La2ZnRhO6 [P21/c]
functional: HSE06 hybrid DFT
hole mass in the heaviest direction: 19 m_e
hole density of states mass: 4.3 m_e
effective density of valence states at 300 K: 2.2e+20 per cm³

Fm-3m LuS(100) on P2/c Lu2WO6(100)
functional: r2SCAN+rVV10
remark: this method failed a lab check: work of separation
work of separation: 2.05 J/m²